Calculated properties

Fe4ZnCu3O12 in Im-3 was studied in r²SCAN+U, where its imaginary part of the interband dielectric function at 0.5 eV equals 14, its imaginary part of the interband dielectric function at 0.75 eV equals 8.4, its imaginary part of the interband dielectric function at 1 eV equals 12, its imaginary part of the interband dielectric function at 1.25 eV equals 12, its imaginary part of the interband dielectric function at 1.5 eV equals 7.5 and its imaginary part of the interband dielectric function at 2 eV equals 6.3.

Within r²SCAN, Ga4Au3Cu4 in P1 is found to have an imaginary part of the interband dielectric function at 0.5 eV of 145, an imaginary part of the interband dielectric function at 0.75 eV of 114, an imaginary part of the interband dielectric function at 1 eV of 71, an imaginary part of the interband dielectric function at 1.25 eV of 46, an imaginary part of the interband dielectric function at 1.5 eV of 25 and an imaginary part of the interband dielectric function at 2 eV of 11.

Within r²SCAN, NbHfGe in I4/mmm is found to have an imaginary part of the interband dielectric function at 0.5 eV of 37, an imaginary part of the interband dielectric function at 0.75 eV of 36, an imaginary part of the interband dielectric function at 1 eV of 34, an imaginary part of the interband dielectric function at 1.25 eV of 28, an imaginary part of the interband dielectric function at 1.5 eV of 25 and an imaginary part of the interband dielectric function at 2 eV of 23.

Within r²SCAN, Au5Cu5Ca2 in Pmmm is found to have an imaginary part of the interband dielectric function at 3 eV of 7.3 and an imaginary part of the interband dielectric function at 5 eV of 4.0.